First-principles data

At the DFT (r2SCAN) level, NdAl2Ge2 in P-3m1 shows a bulk modulus K of 76 GPa.
At the r²SCAN+rVV10 level, ordered CdTe0.75S0.25 in Pmm2 shows a calculated Eg^dir of 0.93 eV and a calculated fundamental gap including spin–orbit effects of 0.75 eV.
According to r²SCAN+rVV10 with HSE06 band edges, H at an interstitial site (H_i) in P2S7 in P21/c (at the defect's most favorable μ limit) has a midgap formation energy of 1.26 eV.
At the r²SCAN + spin-orbit coupling level, mobile electrons in Na2AgAs in Cmcm (remark: The undoped crystal's own electrons and holes change the coefficient by 10 μV/K or more up to 10¹⁸ per cm³ at 900 K, and the second set's often at heavier doping and lower temperature too. Those values hang on the gap, and on giving electrons and holes the same relaxation time. r2SCAN usually makes a gap too narrow. HSE06 gives these bands a gap of 1.22 eV) shows a maximum power factor per unit relaxation time (PF/τ) at room temperature of 8.3 ×10¹⁰ W/(m K² s), a maximum power factor per unit relaxation time (PF/τ) at 600 K of 28 ×10¹⁰ W/(m K² s) and a maximum power factor per unit relaxation time (PF/τ) at 900 K of 53 ×10¹⁰ W/(m K² s).
According to r²SCAN+rVV10, C22H12MnO8 in P-1 has a C45 of -14.9 GPa, a C46 of 20.3 GPa and a C56 of -7.3 GPa.
According to r²SCAN+rVV10, the Mn2Au(001)/fcc Co(100) interface has a separation work of 3.45 J m⁻², a minimum atom–atom distance between film and substrate of 2.32 Å and a contact potential difference of -0.55 eV.
At the HSE06 + spin-orbit coupling level, GaP1−xSbx (x = 0.3125)/AlAs, strained to GaAs (001) shows a valence-band edge of GaP0.6875Sb0.3125 above that of AlAs of 0.744 eV, a calculated bandgap of GaP0.6875Sb0.3125 of 1.456 eV and a calculated bandgap of AlAs of 1.971 eV.
At the DFT (r2SCAN) level, Sc6TeSe3S2 in C2/m shows an absorption cross section per unit volume of a small sphere in water from 400 to 700 nm of 31 μm²/μm³ and an absorption cross section per unit volume of a small sphere in water from 700 to 1350 nm of 8.7 μm²/μm³.